{"formula": "BaPbV2O6", "sg": "Fm-3m", "xc": "PBE", "unit-cell volume [Å³]": 484.0, "number of atoms in the cell": 40, "volume per atom [Å³]": 12.10}
{"formula": "CsFeO", "sg": "I4/mmm", "xc": "r2SCAN+U", "unit-cell volume [Å³]": 638.9, "number of formula units Z": 8}
{"formula": "Cu", "sg": "Fm-3m", "xc": "rev-vdW-DF2", "unit-cell volume [Å³]": 47.72, "number of atoms in the cell": 4}
{"formula": "SiGe", "sg": "I-4m2", "xc": "PBE", "unit-cell volume [Å³]": 270.3, "number of formula units Z": 6, "volume per atom [Å³]": 22.53}
{"formula": "LaAu2Si2", "sg": "I4/mmm", "xc": "MACE-MPA-0 (machine-learned potential)", "unit-cell volume (Z = 2) [Å³]": 199.9}
{"formula": "AgNi4Sn", "sg": "F-43m", "xc": "PBEsol", "unit-cell volume [Å³]": 310.7, "number of formula units Z": 4, "volume per atom [Å³]": 12.95}
{"formula": "Mg2CuAlSe4", "sg": "I-42m", "xc": "PET-OMat-S (machine-learned potential)", "unit-cell volume [Å³]": 391.3, "number of formula units Z": 2}
{"formula": "YCrMoO6", "sg": "P-31c", "xc": "r2SCAN+U", "unit-cell volume (18 atoms) [Å³]": 217.6}